## Na5InS4 (space group P21/m)
PBEsol results
unit cell volume (20 atoms): 459.2 Å³
volume per atom: 22.96 Å³

## Hf3TaSiGe (space group C2)
PBEsol results
unit cell volume: 213.1 Å³
number of atoms in the cell: 12
volume per atom: 17.76 Å³

## CuAlCr4S8 (space group F-43m)
PBE results
unit cell volume: 989.2 Å³
number of atoms in the cell: 56

## Lu2Co7 (space group R-3m)
r2SCAN results
unit cell volume (hexagonal axes, 54 atoms): 745.7 Å³
volume per atom: 13.81 Å³